Computed values

double perovskite Sr2ScSbO6 (No. 14), strontium-on-scandium antisite defect by r2SCAN with HSE06 band edges (remark: further charges may be stable) => charge-state transition level (0/-) referenced to the VBM 1.23 eV, charge-state transition level (0/-) under the CBM 4.48 eV
SrBi2O4 (No. 12), oxygen interstitial by r2SCAN+rVV10 with HSE06 band edges => charge-state transition level (2+/0) referenced to the VBM 0.81 eV, charge-state transition level (2+/0) under the CBM 2.92 eV, charge-state transition level (0/-) referenced to the VBM 1.90 eV, charge-state transition level (-/2-) referenced to the VBM 2.15 eV, charge-state transition level (-/2-) under the CBM 1.58 eV
Sr2BiV3O11 (No. 2), vanadium-on-bismuth antisite defect by hybrid DFT (HSE06) => charge-state transition level (-/2-) referenced to the VBM 3.77 eV, charge-state transition level (-/2-) under the CBM 0.28 eV
BaSi2O5 (Pnma), Cl on O's site, site 8d at 0.09 0.04 0.76 by hybrid DFT (HSE06) => charge-state transition level (+/-) referenced to the VBM 4.88 eV, charge-state transition level (+/-) under the CBM 1.73 eV
Cs3Tb2DyS6 (No. 12), vanadium-for-dysprosium substitution by hybrid DFT (HSE06) (remark: 4f levels left out) => charge-state transition level (+/0) referenced to the VBM 0.52 eV, charge-state transition level (+/0) under the CBM 2.48 eV, charge-state transition level (0/-) referenced to the VBM 1.87 eV, charge-state transition level (0/-) under the CBM 1.12 eV
T2-MgAl2C2, aluminum vacancy by hybrid DFT (HSE06) => charge-state transition level (2-/3-) referenced to the VBM 0.87 eV, charge-state transition level (2-/3-) under the CBM 1.62 eV
Rb3Pr3P4S16 (No. 2), nitrogen-for-sulfur substitution, 2i Wyckoff site with reduced coordinates (0.45, 0.1, 0.38) by r2SCAN+rVV10 with HSE06 band edges (remark: further charges may be stable; 4f levels left out) => charge-state transition level (+/-) referenced to the VBM 0.94 eV, charge-state transition level (+/-) under the CBM 2.33 eV
Cu2CdGeTeSe3 (Cm), Co on Cu's site by r2SCAN+rVV10 with HSE06 band edges (remark: further charges may be stable) => charge-state transition level (+/0) referenced to the VBM 0.55 eV, charge-state transition level (+/0) under the CBM 0.25 eV